DFT results

When K1 O4 Rb1 (C2/m) is calculated with r2SCAN, the unit-cell volume is 218.3 Å³, the number of formula units Z is 2 and the volume per atom is 18.19 Å³.

When ideal β-cristobalite GeO$_{2}$ is calculated with PBE, the unit-cell volume (Z = 8) is 511.2 Å³.

We ran r2SCAN+rVV10 on Pb3 Se2 Te2 Zn1 (Amm2) and found that its volume of the unit cell (16 atoms) is 489.1 Å³ and its volume per atom is 30.57 Å³.

When NaTaO3 (R-3) is calculated with r2SCAN+D3(BJ), the unit-cell volume (hexagonal axes) is 378.7 Å³ and the number of formula units Z is 6.